Calculated properties

At the r2SCAN+rVV10 level, NiSe₆I₂ (No. 2) shows a unit cell volume of 249.6 Å³ and a number of atoms in the cell of 9.
At the r2SCAN+rVV10 level, BaIrBi₃ (No. 31) shows a volume of the unit cell of 299.6 Å³ and a number of formula units Z of 2.
According to r2SCAN, BaSrGe2N4 (I-4) has a volume of the conventional unit cell of 242.3 Å³ and a number of atoms in the cell of 16.
At the rev-vdW-DF2 level, Sc₂SbAsO₆ (No. 146) shows a conventional cell volume (hexagonal axes) of 464.7 Å³ and a number of formula units Z of 3.
At the PBEsol level, FeCoPtNi (No. 47) shows a cell volume of 47.66 Å³ and a number of formula units Z of 1.
According to PBEsol, Hg₃Mg₅S₅Se₃ (No. 156) has a volume of the unit cell (16 atoms) of 397.6 Å³.
According to EAM (force field), Ta2Ni3Al (P63/mmc) has a unit cell volume of 165.7 Å³ and a number of formula units Z of 2.
According to r2SCAN+rVV10, CrTaF6 (Fm-3m) has a cell volume V (Z = 4) of 555.3 Å³.
At the r2SCAN level, TiNb2C2 (R-3m) shows a unit-cell volume (hexagonal axes, Z = 3) of 187.9 Å³ and a volume per atom of 12.53 Å³.
According to r2SCAN+rVV10, TlPb2BrCl6 (P21/m) has a volume of the unit cell of 573.2 Å³ and a number of atoms in the cell of 20.
According to MACE-MPA-0 (machine-learned potential), BaFeTeO₆ (No. 149) has a unit-cell volume (9 atoms) of 142.9 Å³ and a volume per atom of 15.88 Å³.
At the LDA level, W₃Li₂ (No. 139) shows a volume of the conventional unit cell (Z = 2) of 149.7 Å³.
At the rMS-RPBEl level, SrMgCu₂As₂ (No. 164) shows a cell volume V of 116.7 Å³ and a number of atoms in the cell of 6.
At the r2SCAN level, SrHg₂In₂ (No. 139) shows a volume of the unit cell (10 atoms) of 272.8 Å³.
According to rVV10, C₁₆H₄Cl₄N₄ (No. 2) has a unit cell volume of 347.2 Å³ and a number of atoms in the cell of 28.
At the PET-OMat-S (machine-learned potential) level, ScPt₂Al (No. 194) shows a unit cell volume (8 atoms) of 138.6 Å³.
According to r2SCAN+rVV10, Zr₂ScIr₆Co₃ (No. 12) has a unit cell volume (24 atoms) of 355.2 Å³ and a volume per atom of 14.80 Å³.
According to BLYP, PbSiC₂ (No. 160) has a cell volume V (hexagonal axes, Z = 3) of 183.1 Å³.
At the HSE06 level, Mg₄BC (No. 156) shows a cell volume V of 88.73 Å³, a number of atoms in the cell of 6 and a volume per atom of 14.79 Å³.
At the r2SCAN+rVV10 level, GaInNAs (Pmn21) shows a volume of the unit cell (Z = 2) of 149.0 Å³.
According to HSE06+D3(BJ), Hf₂Se₄Br₃Cl (No. 1) has a cell volume V of 256.9 Å³ and a number of atoms in the cell of 10.
According to HSE06, lead sesquioxide (No. 14) has a conventional cell volume of 312.3 Å³, a number of formula units Z of 4 and a volume per atom of 15.61 Å³.
At the r2SCAN+U level, manganese fluorosilicate (No. 176) shows a unit cell volume (16 atoms) of 188.2 Å³.
According to HSE06+D3, Ag3CuTeS (P4332) has a unit-cell volume of 949.0 Å³ and a number of formula units Z of 8.
At the r2SCAN level, Sc₄Ni₃Si (No. 25) shows a unit cell volume of 135.1 Å³, a number of formula units Z of 1 and a volume per atom of 16.89 Å³.
According to PBEsol, ScTaO4 (Cmc21) has a unit-cell volume (24 atoms) of 303.1 Å³.
At the PET-MAD-S 1.6 (machine-learned potential) level, CsInI₂ (No. 166) shows a unit-cell volume (hexagonal axes, 12 atoms) of 593.8 Å³ and a volume per atom of 49.48 Å³.
At the PET-OMat-S (machine-learned potential) level, W3RhAl4 (Cmmm) shows a unit cell volume (16 atoms) of 241.7 Å³.
According to PET-OMat-S (machine-learned potential), Ta₂CoNiSi₂ (No. 160) has a volume of the unit cell (hexagonal axes, 18 atoms) of 269.4 Å³.
At the PET-OMAD-S (machine-learned potential) level, Y₃AgZn₂ (No. 123) shows a volume of the unit cell of 133.3 Å³ and a number of atoms in the cell of 6.
According to rev-vdW-DF2, CaTiPt2Sn (I-4m2) has a unit cell volume of 210.6 Å³ and a number of formula units Z of 2.
According to r2SCAN, Ca2DyNbO6 (Pc) has a volume of the unit cell (20 atoms) of 260.0 Å³.